{"compound": "Cl8HfSr2", "space_group": "C2/m", "method": "r²SCAN+rVV10", "shortest Hf–Cl distance [Å]": 2.41, "shortest Sr–Cl distance [Å]": 2.88}
{"compound": "Mg3Zn11", "space_group": "Immm", "method": "r²SCAN", "shortest Zn–Zn distance [Å]": 2.50, "shortest Mg–Zn distance [Å]": 2.84}
{"compound": "NbSi2Zr2", "space_group": "P4/mbm", "method": "r²SCAN", "shortest Si–Si distance [Å]": 2.42, "shortest Zr–Si distance [Å]": 2.70, "shortest Nb–Si distance [Å]": 2.72}
{"compound": "CsV(SO4)2", "space_group": "P-3", "method": "r²SCAN+U", "shortest S–O distance [Å]": 1.45, "shortest V–O distance [Å]": 2.01, "shortest Cs–O distance [Å]": 3.11}
{"compound": "AgBr6K3Rb2", "space_group": "C2/m", "method": "r²SCAN+rVV10", "shortest Ag–Br distance [Å]": 2.85, "shortest K–Br distance [Å]": 3.18, "shortest Rb–Br distance [Å]": 3.33}
{"compound": "Cu2LaZn2", "space_group": "I4/mmm", "method": "r²SCAN", "shortest Cu–Zn distance [Å]": 2.46, "shortest La–Cu distance [Å]": 3.19}
{"compound": "Cl7CsHg3", "space_group": "C2/m", "method": "r²SCAN+rVV10", "shortest Hg–Cl distance [Å]": 2.34, "shortest Cs–Cl distance [Å]": 3.30}
{"compound": "BaF6Nb", "space_group": "R-3m", "method": "r²SCAN", "shortest Nb–F distance [Å]": 1.98, "shortest Ba–F distance [Å]": 2.59}
{"compound": "Ge2Ni4Zr3", "space_group": "P-62m", "method": "r²SCAN", "shortest Ni–Ni distance [Å]": 2.45, "shortest Zr–Ni distance [Å]": 2.48, "shortest Ni–Ge distance [Å]": 2.50}
{"compound": "Lu3B5O12", "space_group": "Pmna", "method": "r²SCAN", "shortest B–O distance [Å]": 1.40, "shortest Lu–O distance [Å]": 2.16}
{"compound": "Cl5LiU", "space_group": "C2/c", "method": "r²SCAN+U", "shortest Li–Cl distance [Å]": 2.37, "shortest U–Cl distance [Å]": 2.60}
{"compound": "O6OsScY", "space_group": "P-31c", "method": "r²SCAN", "shortest Os–O distance [Å]": 1.92, "shortest Sc–O distance [Å]": 2.09, "shortest Y–O distance [Å]": 2.29}
{"compound": "ordered Ba0.5Sr1.5Ag", "space_group": "C2/m", "method": "r²SCAN", "shortest Ag–Ag distance [Å]": 2.91, "shortest Sr–Ag distance [Å]": 3.28, "shortest Ba–Ag distance [Å]": 3.42}
{"compound": "Cs2CuS4V", "space_group": "Fddd", "method": "r²SCAN+rVV10", "shortest V–S distance [Å]": 2.17, "shortest Cu–S distance [Å]": 2.28, "shortest Cs–S distance [Å]": 3.48}
{"compound": "BHK2O2", "space_group": "Cmc21", "method": "r²SCAN", "shortest H–B distance [Å]": 1.27, "shortest B–O distance [Å]": 1.34, "shortest K–O distance [Å]": 2.66}
{"compound": "Cl17Mo6P", "space_group": "Imm2", "method": "r²SCAN+U+rVV10", "shortest Mo–Cl distance [Å]": 2.30, "shortest Mo–P distance [Å]": 2.63}